DFT results

According to r²SCAN, Cu9SbAs2S12 (space group I-42m) has a formation energy per atom of -0.29 eV/atom.
At the r²SCAN+U level, SrMn3O4 (space group Cc) shows a formation energy per atom of -2.14 eV/atom.
At the r²SCAN+U level, Li4CoHfO6 (space group C2) shows a formation energy per atom of -2.34 eV/atom.
At the r²SCAN level, ScAlTiO5 (space group P-1) shows a formation energy per atom of -3.43 eV/atom.
According to r²SCAN, NdRh3B2 (space group P6/mmm) has a formation energy per atom of -0.73 eV/atom.
According to r²SCAN, La4ZnAl2 (space group R-3m) has a formation energy per atom of -0.27 eV/atom.
At the r²SCAN level, LaAu2In4 (space group Pnma) shows a formation energy per atom of -0.56 eV/atom.
According to r²SCAN, Mn3Ni2Pt3 (space group Immm) has a formation energy per atom of -0.50 eV/atom.
According to r²SCAN+rVV10, Mn2Ag (space group I4/mmm) (remark: not the ground state; doubtful: it includes the strain energy of another functional's geometry) has a formation energy per atom of 0.13 eV/atom.
According to vdW-DF-cx, IrSbSe4 (space group C2/m) has a formation energy per atom of -0.28 eV/atom.
According to r²SCAN+rVV10, Hg2SbF5 (space group P1) has a formation energy per atom of -1.92 eV/atom.
According to optB88-vdW, V4AlC2P (space group P-6m2) has a formation energy per atom of -0.66 eV/atom.
According to r²SCAN, Hf2IrAl3 (space group P21/m) has a formation energy per atom of -0.68 eV/atom.
According to r²SCAN, SrCaCu2Zn2 (space group P-3m1) has a formation energy per atom of -0.17 eV/atom.
According to r²SCAN, YB3 (space group Amm2) has a formation energy per atom of -0.59 eV/atom.
At the r²SCAN+rVV10 level, CaPb2SnTe4 (space group P4/mmm) shows a formation energy per atom of -0.79 eV/atom.
At the r²SCAN level, Nb3Ru4Sn (space group Pmma) shows a formation energy per atom of -0.26 eV/atom.
At the r²SCAN+rVV10 level, AlPoI (space group P21/c) shows a formation energy per atom of -0.51 eV/atom.
According to GGA-PBEsol, RhPt2Zn (space group R-3m) has a formation energy per atom of -0.20 eV/atom.
According to r²SCAN, Ga9Ge2SiBiAs5 (space group P3m1) has a formation energy per atom of -0.18 eV/atom.
At the GGA-PBEsol level, Ba3RuO5 (space group Immm) shows a formation energy per atom of -2.22 eV/atom.
At the r²SCAN+rVV10 level, C7H14ClNS2Sn (space group P-1) shows a formation energy per atom of -0.18 eV/atom.
At the r²SCAN level, CoNi (space group P-6m2) shows a formation energy per atom of 0.01 eV/atom.
At the r²SCAN+rVV10 level, K3Ca2PaTe6 (space group C2/m) shows a formation energy per atom of -1.49 eV/atom.